crystal & symmetry & theory & mean ε2 over 800–2500 nm (interband only, no Drude term) \\
\hline
Zr3Bi2Sb & Cmcm & r2SCAN+rVV10 & 27 \\
RhPd₅Zn₆ & Cmmm & r²SCAN & 22 \\
FeIr4CuGa2 & P4/mmm & r²SCAN & 20 \\
Zr₃C₂ & Fddd & r²SCAN & 26 \\